Simulation summary

Q: What does r²SCAN give for Co4IrGa5 (P4/mmm)?
A: The unit cell volume is 121.1 Å³ and the number of atoms in the cell is 10.

Q: What does GGA-PBE give for TiBiRu2O6 (R3)?
A: The unit cell volume (hexagonal axes) is 359.6 Å³ and the number of atoms in the cell is 30.

Task: estimate the DFT-LDA result for Ti2Nb2CN3 (I4/mmm).
Answer: unit cell volume 158.8 Å³ and number of formula units Z 2

Task: estimate the GGA-PBE result for manganese (I-43m) (remark: doubtful).
Answer: unit cell volume 646.0 Å³ and number of atoms in the cell 58